Formula, Symmetry, Case, Theory, Calculated minimum vertical band gap [eV]
HgZnSeTe, "P3m1, #156", -, HISS, 0.492
BeHF, "I2₁2₁2₁, #24", (100) plane strained biaxially by -1%, r²SCAN, 7.046